We ran DFT-r2SCAN on RuEuSr₂O₆ in P2₁/c and found that its occupation n_2p per O atom is 5.0 and its barycentre of the filled part of the O 2p band referenced to the valence band edge E_v is -2.58 eV.

When ZnAu₂Sc₃ in P-3m1 is calculated with DFT-r2SCAN, the stiffness matrix element C11 is 170 GPa, the stiffness matrix element C12 is 79.8 GPa, the stiffness matrix element C13 is 65.3 GPa, the stiffness matrix element C33 is 169 GPa, the stiffness matrix element C44 is 38.2 GPa and the stiffness matrix element C14 is -14.7 GPa.